First-principles data

| formula | symmetry | theory | result |
|---|---|---|---|
| BLiMgN2 | I-4m2 | DFT (r2SCAN) | cell volume 125.9 Å³; number of atoms in the cell 10 |
| Bi2NbRb7Sb2 | Imma | r²SCAN+rVV10 | cell volume (48 atoms) 2334 Å³ |
| AlO2PSe2 | P1 | hybrid DFT (HSE06) | cell volume 130.1 Å³; number of atoms in the cell 6; volume per atom 21.69 Å³ |
| NbPt2Zn | P4/mmm | r²SCAN+SOC | cell volume (Z = 1) 61.86 Å³ |